Calculated properties

Compound, Space group, System, Functional, "Superconducting critical temperature T_c (isotropic Migdal–Eliashberg, r2SCAN, with any spin–orbit coupling correction) [K]"
YNiB2, Pnma, spin-orbit: if heavy, isotropic Eliashberg theory in r2SCAN, 3.7
LaMg11Rh, C2/m, -, isotropic Eliashberg theory in r2SCAN, 0.0
YSc2Zr2N5, R-3m, spin-orbit: if heavy, isotropic Eliashberg theory in r2SCAN, 2.4
Y2MgNi2, P4/mbm, spin-orbit: if heavy, isotropic Eliashberg theory in r2SCAN, 0.4